DFT results

## thorium heptaphosphide (ThP7) (P212121, No. 19)
DFT-r2SCAN results
cohesive energy: 4.16 eV/atom
states at Fermi level: 0.11 per eV per atom
unenhanced Sommerfeld coefficient: 2.16 mJ/(mol K²)
density: 4.90 g/cm³
formation energy with spin-orbit coupling: -0.459 eV/atom

## BaSrTaNbO6 (F-43m, No. 216)
PBEsol+DMFT results
electronic heat capacity coefficient γ: 8.62 mJ/(mol K²)

## InSn2Sb3 (I4/mmm, No. 139)
r2SCAN+rVV10 results
energy above hull: 52 meV/atom
cohesive energy: 3.02 eV/atom
states at Fermi level: 0.50 per eV per atom
unenhanced Sommerfeld coefficient: 7.02 mJ/(mol K²)
density: 7.04 g/cm³
formation energy with spin-orbit coupling: -0.023 eV/atom

## ThPt2B2C (I4/mmm, No. 139)
DFT-r2SCAN results
energy above hull: 33 meV/atom
cohesive energy: 6.93 eV/atom
states at Fermi level: 0.43 per eV per atom
unenhanced Sommerfeld coefficient: 6.06 mJ/(mol K²)
density: 13.63 g/cm³
formation energy with spin-orbit coupling: -0.702 eV/atom

## AgCrTe2 (R3m, No. 160)
r2SCAN+rVV10 results
isochoric heat capacity (50 K): 45.6 J/(mol K)
isochoric heat capacity (100 K): 75.2 J/(mol K)
isochoric heat capacity (200 K): 92.0 J/(mol K)
isochoric heat capacity (298 K): 96.0 J/(mol K)
isochoric heat capacity (600 K): 98.8 J/(mol K)
isochoric heat capacity (1000 K): 99.6 J/(mol K)

## Au5Ge (Cmmm)
DFT-r2SCAN results
energy above hull: 88 meV/atom
cohesive energy: 3.41 eV/atom
states at Fermi level: 0.25 per eV per atom
unenhanced Sommerfeld coefficient: 3.54 mJ/(mol K²)
density: 16.34 g/cm³
formation energy with spin-orbit coupling: 0.089 eV/atom

## Na3Pa2ZrTe6 (C2/m, No. 12)
r2SCAN+rVV10 results
energy above hull: 38 meV/atom
cohesive energy: 4.26 eV/atom
states at Fermi level: 0.51 per eV per atom
unenhanced Sommerfeld coefficient: 14.5 mJ/(mol K²)
density: 6.36 g/cm³
formation energy with spin-orbit coupling: -1.076 eV/atom

## MgVRh2 (Fm-3m, No. 225)
DFT-r2SCAN results
energy above hull: 63 meV/atom
cohesive energy: 4.78 eV/atom
states at Fermi level: 0.70 per eV per atom
unenhanced Sommerfeld coefficient: 6.60 mJ/(mol K²)
density: 8.30 g/cm³

## Y5Ir4Si10 (P4/mbm)
a learned potential, harmonic, on a structure that the potential relaxed and DFT didn't results
ratio of the lowest phonon gap's upper edge to its lower (1 if there is no gap) by a learned potential: 1.06
zero-point energy by a learned potential: 40.6 meV per atom
vibrational entropy at 298 K by a learned potential: 547 J/(mol K)

## ScRuIrSi (F-43m, No. 216)
DFT-r2SCAN results
energy above hull: 43 meV/atom
cohesive energy: 6.42 eV/atom
states at Fermi level: 0.018 per eV per atom
unenhanced Sommerfeld coefficient: 0.16 mJ/(mol K²)
density: 10.75 g/cm³
formation energy with spin-orbit coupling: -0.876 eV/atom

## TiCrB4 (Immm, No. 71)
DFT-r2SCAN results
energy above hull: 23 meV/atom
cohesive energy: 6.20 eV/atom
states at Fermi level: 0.19 per eV per atom
unenhanced Sommerfeld coefficient: 2.70 mJ/(mol K²)
density: 4.85 g/cm³

## NbNi5Pd3 (Imm2, No. 44), lattice parameters set to NbPd3Au5 values
PBEsol+DMFT results
electronic heat capacity coefficient γ: 110.25 mJ/(mol K²)